First-principles data

ZnCoTeO6 (P-31c, trigonal) was studied in r2SCAN+U, where its electron mass (in the ab plane) equals 4.6 m_e and its electron mass (along c) equals 33 m_e.